Simulation summary

[DD-r2SCANH with spin-orbit coupling] LiSbSi₂O₆ in C2/c: E_g^dir − E_g (DD-r2SCANH) = 0.00 eV
[an independent-particle absorption spectrum (r2SCAN, shifted to HSE06's gap)] Ta₂Pt₃S₈ in Pbam: ε_∞ (IPA) = 10.76, static birefringence Δn (IPA) = 0.160, zero-frequency IPA refractive index n(0) = 3.28, spread of the absorption onset energy E_onset between polarisations = 0.20 eV, calculated energy of the absorption threshold above the fundamental gap = 0.22 eV
[DD-r2SCANH with spin-orbit coupling] Li2ZnCl4 in I-42m: calculated band gap = 8.5 eV
[r2SCAN] RaAl₂S₄ in I422: density ρ = 3.59 g/cc, energy above the convex hull of competing phases = 8 meV/atom, E_coh = 4.62 eV/atom